| Crystal | Symmetry | Theory | Result |
|---|---|---|---|
| CdZn3Te2S2 | Amm2 | r²SCAN | cell volume V 404.8 Å³; number of formula units Z 2 |
| Lu2MgFeO6 | P-1 | r²SCAN+U | unit-cell volume 109.9 Å³; number of atoms in the cell 10; volume per atom 10.99 Å³ |
| vanadium titanium tantalum oxide (VTiTaO6) | P42nm | MACE-MPA-0 (machine-learned potential) | unit cell volume (Z = 2) 202.8 Å³ |
| Li2GeI4 | C2/m | GGA-PBEsol | unit cell volume 420.1 Å³; number of atoms in the cell 14 |
| CrSnSeO4 | P1 | r²SCAN+U+rVV10 | conventional cell volume (Z = 8) 763.8 Å³; volume per atom 13.64 Å³ |
| LaAg4Al3 intermetallic | R-3m | PET-OMat-S (machine-learned potential) | unit cell volume (hexagonal axes, 24 atoms) 481.1 Å³ |
| Zr4Pt4SiGe3 | Pm | r²SCAN | cell volume V 203.3 Å³; number of formula units Z 1 |
| Au5Cu6Zn | Immm | GGA-PBEsol | unit-cell volume (24 atoms) 335.1 Å³; volume per atom 13.96 Å³ |
| lanthanum samarium nitride (LaSm3N4) | Pm-3m | GGA-PBEsol | volume of the unit cell (Z = 1) 128.8 Å³ |
| copper gallium phosphide (Cu5GaP) | P4/mmm | r²SCAN | volume of the conventional unit cell 89.11 Å³; number of atoms in the cell 7 |
| ZnNi2O4 spinel | - | GGA-PBEsol | unit cell volume 543.1 Å³; number of formula units Z 8; volume per atom 9.698 Å³ |
| ordered NiGe0.5Si0.5 | Pmm2 | GGA-PBE | volume of the unit cell (4 atoms) 50.58 Å³; volume per atom 12.65 Å³ |
| bismuth indium telluride (BiIn4Te3) | I4/mmm | r²SCAN+rVV10 | cell volume (Z = 2) 474.7 Å³ |
| copper cadmium titanium oxide (Cu3CdTi4O12) | Im-3 | r²SCAN+D4 | cell volume 400.0 Å³; number of formula units Z 2; volume per atom 10.00 Å³ |
| magnesium cadmium selenide (MgCd4Se5) | P3m1 | r²SCAN | unit cell volume 567.0 Å³; number of formula units Z 2 |
| BaMgIn3 | I4mm | WC | cell volume V (Z = 2) 285.6 Å³ |